DFT results

Task: estimate the HSE06 result for SnZnAsP [I212121] (1/1 SL).
Answer: hole eff. mass (directional harmonic avg.) 0.152 m_0

Q: What does r²SCAN give for ordered CuAlSTe0.5Se0.5 [Pm]?
A: The hole eff. mass (directional harmonic avg.) is 0.428 m_0 and the mixing enthalpy with respect to Ama2 CuAlSTe and Ama2 CuAlSSe is 3.766 meV atom⁻¹.